| Crystal | Symmetry | Case | Theory | Cell volume per atom [Å^3/atom] |
|---|---|---|---|---|
| CdI2-type NiO<sub>2</sub> | - | - | r2SCAN+U+rVV10 | 9.6 |
| CaCo0.25Mg0.75Si2O6 | C2/c | random alloy | r2SCAN+U | 11.0 |